First-principles data

formula, space group, method, remark, result
Au2Sn, I4/mmm, PBEsol, -, cell volume (6 atoms) 116.3 Å³; volume per atom 19.38 Å³
Nb2CoAl3, #166, PBEsol, -, volume of the conventional unit cell (hexagonal axes) 261.6 Å³; number of atoms in the cell 18
BeZn2CdSe4, #111, r²SCAN, -, volume of the conventional unit cell 181.0 Å³; number of formula units Z 1
PtNi3Si4, #36, PBEsol, -, unit cell volume (Z = 4) 404.6 Å³
B1 titanium carbide, -, PBEsol, -, conventional cell volume 79.22 Å³; number of formula units Z 4
Sc3GaN4, Pmmm, PET-OMat-S (machine-learned potential), -, unit cell volume 89.33 Å³; number of atoms in the cell 8; volume per atom 11.17 Å³
Zn3InScO6, #160, PET-OMAD-S (machine-learned potential), -, unit cell volume (hexagonal axes) 410.9 Å³; number of atoms in the cell 33
titanium disulfide, #136, HSE06, -, unit-cell volume (Z = 2) 116.6 Å³
MnFeNi, #107, PET-OMat-S (machine-learned potential), not the ground state, volume of the conventional unit cell 67.83 Å³; number of formula units Z 2
rock-salt lead selenide, -, PET-OMat-S (machine-learned potential), -, cell volume V (Z = 4) 240.4 Å³; volume per atom 30.04 Å³
cubic trivanadium silicide, -, r²SCAN+D3, -, unit-cell volume 100.4 Å³; number of atoms in the cell 8
Ga5P2As2Sb, #160, PET-OMAD-S (machine-learned potential), -, volume of the conventional unit cell (hexagonal axes) 680.5 Å³; number of atoms in the cell 30; volume per atom 22.68 Å³
MgCdS2, #115, LAK, -, cell volume V 98.12 Å³; number of atoms in the cell 4
potassium tantalate, #221, SCAN, -, unit-cell volume (5 atoms) 63.17 Å³; volume per atom 12.63 Å³
Mo4Al3B4, #71, r²SCAN, -, volume of the unit cell 251.5 Å³; number of formula units Z 2; volume per atom 11.43 Å³
zinc metatitanate, #74, LDA, -, unit-cell volume 196.2 Å³; number of atoms in the cell 20
CdCl2, R-3m, rev-vdW-DF2, -, volume of the unit cell (hexagonal axes) 224.0 Å³; number of atoms in the cell 9; volume per atom 24.89 Å³
ThBi, #166, SOGGA11, -, unit cell volume (hexagonal axes) 172.7 Å³; number of atoms in the cell 6
AlGa3AsSb3, #156, PET-OMat-S (machine-learned potential), -, cell volume V 228.7 Å³; number of formula units Z 1
Mg4ZnSe5, #166, AM05, -, "conventional cell volume (hexagonal axes, 30 atoms) 598.0 Å³"
Cu9O4, #166, r²SCAN, -, "unit cell volume (hexagonal axes, Z = 6) 975.0 Å³"
tantalum pentachloride, #12, r²SCAN, -, cell volume (Z = 12) 2066 Å³
KCaCo2Cl8, #2, r²SCAN+U+rVV10, -, volume of the unit cell 312.0 Å³; number of formula units Z 1
Zr2Co3Bi2, P-4m2, r²SCAN, -, cell volume (Z = 1) 125.6 Å³
PdSe2, Pa-3, PBE, -, volume of the conventional unit cell 246.3 Å³; number of formula units Z 4; volume per atom 20.53 Å³
Ti2Mo2Ru, #139, PBEsol, -, cell volume V (10 atoms) 148.3 Å³
YNi6Al6, #71, r²SCAN, -, conventional cell volume (Z = 2) 346.8 Å³; volume per atom 13.34 Å³
K2TaCl4F2, #12, r²SCAN+rVV10, -, cell volume V 418.7 Å³; number of formula units Z 2
lanthanum oxide, #164, r²SCAN+D4, -, unit cell volume 81.48 Å³; number of atoms in the cell 5; volume per atom 16.30 Å³
Pt2TiSiS6, #194, r²SCAN+rVV10, -, conventional cell volume (Z = 2) 352.4 Å³
CsPt2Sn, #194, r²SCAN, -, unit cell volume 242.6 Å³; number of formula units Z 2
CaNi2As2, #139, PBE, -, volume of the conventional unit cell 168.4 Å³; number of formula units Z 2